{"formula": "CoBiS", "sg": "Pmn21, No. 31", "xc": "r2SCAN+SOC", "conventional cell volume (Z = 2) [Å³]": 109.6, "volume per atom [Å³]": 18.26}